{"formula": "HgGe₂O₅", "sg": "P1̄", "xc": "DD-RSH-CAM with spin-orbit coupling", "calculated excess of the least direct gap over the band gap by DD-RSH-CAM [eV]": 0.36}
{"formula": "gallium telluride Ga₇Te₁₀", "sg": "R32", "xc": "DD-RSH-CAM with spin-orbit coupling", "calculated excess of the least direct gap over the band gap by DD-RSH-CAM [eV]": 0.09}
{"formula": "cubic sodium wolframate", "xc": "DD-RSH-CAM with spin-orbit coupling", "calculated excess of the least direct gap over the band gap by DD-RSH-CAM [eV]": 0.00}
{"formula": "bismuth titanium oxide Bi₂TiO₅", "sg": "Cmc2₁", "xc": "DD-RSH-CAM with spin-orbit coupling", "calculated excess of the least direct gap over the band gap by DD-RSH-CAM [eV]": 0.02}
{"formula": "strontium niobium oxide Sr₃Nb₂O₈", "sg": "R3̄m", "xc": "DD-RSH-CAM with spin-orbit coupling", "calculated excess of the least direct gap over the band gap by DD-RSH-CAM [eV]": 0.00}
{"formula": "potassium silver tin selenide K₂Ag₂SnSe₄", "sg": "P2/c", "xc": "DD-RSH-CAM with spin-orbit coupling", "calculated excess of the least direct gap over the band gap by DD-RSH-CAM [eV]": 0.00}
{"formula": "chalcopyrite zinc tin diarsenide", "sg": "I4̄2d", "xc": "DD-RSH-CAM with spin-orbit coupling", "calculated excess of the least direct gap over the band gap by DD-RSH-CAM [eV]": 0.00}
{"formula": "NaLiGa2Te4", "sg": "I-4", "xc": "DD-RSH-CAM with spin-orbit coupling", "calculated excess of the least direct gap over the band gap by DD-RSH-CAM [eV]": 0.02}
{"formula": "Cu2GaBSe4", "sg": "I-4", "xc": "DD-RSH-CAM with spin-orbit coupling", "calculated excess of the least direct gap over the band gap by DD-RSH-CAM [eV]": 0.00}
{"formula": "ordered Cd₀.₅Zn₀.₅GeN₂", "sg": "I4̄", "xc": "DD-RSH-CAM with spin-orbit coupling", "calculated excess of the least direct gap over the band gap by DD-RSH-CAM [eV]": 0.00}
{"formula": "Be2BAsSeS", "sg": "P3m1", "xc": "DD-RSH-CAM with spin-orbit coupling", "calculated excess of the least direct gap over the band gap by DD-RSH-CAM [eV]": 1.05}